compound  space group  method  result
Yb3Ag2Al7  R-3m  DFT (r2SCAN)  distance to the convex hull 0.0 meV per atom; atomisation energy per atom 3.50 eV per atom; total density of states (TDOS) at EF 0.63 per eV per atom; band-structure Sommerfeld coefficient γ_band 17.9 mJ/(mol K²); crystal density 6.60 g/cc; ΔEf with SOC -0.431 eV per atom
MoNiPt14  P4/mmm  DFT (r2SCAN)  distance to the convex hull 21 meV per atom; atomisation energy per atom 5.73 eV per atom; total density of states (TDOS) at EF 1.14 per eV per atom; band-structure Sommerfeld coefficient γ_band 42.9 mJ/(mol K²); crystal density 19.92 g/cc; ΔEf with SOC -0.107 eV per atom
C3 Nb2 Y2  No. 12  DFT (r2SCAN)  distance to the convex hull 5 meV per atom; atomisation energy per atom 6.85 eV per atom; total density of states (TDOS) at EF 0.42 per eV per atom; band-structure Sommerfeld coefficient γ_band 6.93 mJ/(mol K²); crystal density 6.04 g/cc
HfCo2Zn  P4/mmm  DFT (r2SCAN)  distance to the convex hull 73 meV per atom; atomisation energy per atom 4.49 eV per atom; total density of states (TDOS) at EF 0.09 per eV per atom; band-structure Sommerfeld coefficient γ_band 0.84 mJ/(mol K²); crystal density 11.18 g/cc; ΔEf with SOC -0.180 eV per atom
Na3MnAs2  Ibam  DFT (r2SCAN)  distance to the convex hull 68 meV per atom; atomisation energy per atom 2.58 eV per atom; total density of states (TDOS) at EF 0.22 per eV per atom; band-structure Sommerfeld coefficient γ_band 3.06 mJ/(mol K²); crystal density 3.17 g/cc
In6 Y1 Zr1  No. 123  DFT (r2SCAN)  distance to the convex hull 19 meV per atom; atomisation energy per atom 3.44 eV per atom; total density of states (TDOS) at EF 0.35 per eV per atom; band-structure Sommerfeld coefficient γ_band 6.56 mJ/(mol K²); crystal density 7.70 g/cc
SrAu2In5  Immm  DFT (r2SCAN)  distance to the convex hull 42 meV per atom; atomisation energy per atom 3.01 eV per atom; total density of states (TDOS) at EF 0.34 per eV per atom; band-structure Sommerfeld coefficient γ_band 6.32 mJ/(mol K²); crystal density 8.84 g/cc; ΔEf with SOC -0.438 eV per atom
Ag1 Hf2  No. 139  DFT (r2SCAN)  distance to the convex hull 0.0 meV per atom; atomisation energy per atom 5.30 eV per atom; total density of states (TDOS) at EF 0.37 per eV per atom; band-structure Sommerfeld coefficient γ_band 2.58 mJ/(mol K²); crystal density 12.58 g/cc; ΔEf with SOC -0.106 eV per atom
Y11Pt4Ga9  Cmmm  DFT (r2SCAN)  distance to the convex hull 80 meV per atom; atomisation energy per atom 4.79 eV per atom; total density of states (TDOS) at EF 0.48 per eV per atom; band-structure Sommerfeld coefficient γ_band 26.9 mJ/(mol K²); crystal density 7.46 g/cc; ΔEf with SOC -0.884 eV per atom
Au1 Ba2 Pd1 Sb2  No. 187  r²SCAN+rVV10  distance to the convex hull 0.0 meV per atom; atomisation energy per atom 4.10 eV per atom; total density of states (TDOS) at EF 0.22 per eV per atom; band-structure Sommerfeld coefficient γ_band 3.06 mJ/(mol K²); crystal density 7.52 g/cc; ΔEf with SOC -1.046 eV per atom
Eu1 Mg1 Zn1  No. 189  DFT (r2SCAN)  distance to the convex hull 2 meV per atom; atomisation energy per atom 2.01 eV per atom; total density of states (TDOS) at EF 0.90 per eV per atom; band-structure Sommerfeld coefficient γ_band 6.39 mJ/(mol K²); crystal density 5.29 g/cc
Hf2 Sb1 Zr1  No. 63  DFT (r2SCAN)  distance to the convex hull 37 meV per atom; atomisation energy per atom 5.70 eV per atom; total density of states (TDOS) at EF 0.51 per eV per atom; band-structure Sommerfeld coefficient γ_band 4.80 mJ/(mol K²); crystal density 10.51 g/cc; ΔEf with SOC -0.462 eV per atom
CrV2S4  C2/m  DFT (r2SCAN)  distance to the convex hull 16 meV per atom; atomisation energy per atom 4.73 eV per atom; total density of states (TDOS) at EF 0.03 per eV per atom; band-structure Sommerfeld coefficient γ_band 0.42 mJ/(mol K²); crystal density 4.08 g/cc
Ni2Pt3Cu4  C2/m  DFT (r2SCAN)  distance to the convex hull 48 meV per atom; atomisation energy per atom 4.76 eV per atom; total density of states (TDOS) at EF 0.61 per eV per atom; band-structure Sommerfeld coefficient γ_band 12.87 mJ/(mol K²); crystal density 13.88 g/cc; ΔEf with SOC -0.091 eV per atom
CrPd15In4  P4/mmm  DFT (r2SCAN)  distance to the convex hull 23 meV per atom; atomisation energy per atom 4.14 eV per atom; total density of states (TDOS) at EF 0.74 per eV per atom; band-structure Sommerfeld coefficient γ_band 34.6 mJ/(mol K²); crystal density 11.13 g/cc
B4 Co6 Y1 Zr1  No. 47  DFT (r2SCAN)  distance to the convex hull 44 meV per atom; atomisation energy per atom 5.69 eV per atom; total density of states (TDOS) at EF 0.22 per eV per atom; band-structure Sommerfeld coefficient γ_band 6.2 mJ/(mol K²); crystal density 7.62 g/cc
As3 Cu4 O12 Pb1  No. 2  DFT (r2SCAN)  distance to the convex hull 3 meV per atom; atomisation energy per atom 4.19 eV per atom; total density of states (TDOS) at EF 0.13 per eV per atom; band-structure Sommerfeld coefficient γ_band 6.0 mJ/(mol K²); crystal density 5.85 g/cc; ΔEf with SOC -1.120 eV per atom
Ba3 O1 Sb1  No. 221  r²SCAN+rVV10  distance to the convex hull 29 meV per atom; atomisation energy per atom 4.27 eV per atom; total density of states (TDOS) at EF 0.51 per eV per atom; band-structure Sommerfeld coefficient γ_band 6.05 mJ/(mol K²); crystal density 5.89 g/cc; ΔEf with SOC -1.807 eV per atom
Ag4 Cu2 Y3  No. 12  DFT (r2SCAN)  distance to the convex hull 65 meV per atom; atomisation energy per atom 3.74 eV per atom; total density of states (TDOS) at EF 0.67 per eV per atom; band-structure Sommerfeld coefficient γ_band 14.22 mJ/(mol K²); crystal density 7.36 g/cc
Ge1 Sb3 Ti5  No. 193  DFT (r2SCAN)  distance to the convex hull 0.0 meV per atom; atomisation energy per atom 4.51 eV per atom; total density of states (TDOS) at EF 0.60 per eV per atom; band-structure Sommerfeld coefficient γ_band 12.69 mJ/(mol K²); crystal density 6.97 g/cc; ΔEf with SOC -0.630 eV per atom
Cu2 Mg1 Pd9  No. 123  DFT (r2SCAN)  distance to the convex hull 21 meV per atom; atomisation energy per atom 4.06 eV per atom; total density of states (TDOS) at EF 1.00 per eV per atom; band-structure Sommerfeld coefficient γ_band 28.2 mJ/(mol K²); crystal density 10.61 g/cc
Ge2 Ni1 Sc2  No. 12  DFT (r2SCAN)  distance to the convex hull 13 meV per atom; atomisation energy per atom 4.95 eV per atom; total density of states (TDOS) at EF 0.49 per eV per atom; band-structure Sommerfeld coefficient γ_band 5.80 mJ/(mol K²); crystal density 5.75 g/cc
C2 Hf4 In1 Zn1  No. 187  DFT (r2SCAN)  distance to the convex hull 59 meV per atom; atomisation energy per atom 6.28 eV per atom; total density of states (TDOS) at EF 0.41 per eV per atom; band-structure Sommerfeld coefficient γ_band 7.68 mJ/(mol K²); crystal density 11.24 g/cc; ΔEf with SOC -0.712 eV per atom
Al1 Ba1 Bi2  No. 129  r²SCAN+rVV10  distance to the convex hull 98 meV per atom; atomisation energy per atom 3.28 eV per atom; total density of states (TDOS) at EF 0.41 per eV per atom; band-structure Sommerfeld coefficient γ_band 3.88 mJ/(mol K²); crystal density 6.97 g/cc; ΔEf with SOC -0.513 eV per atom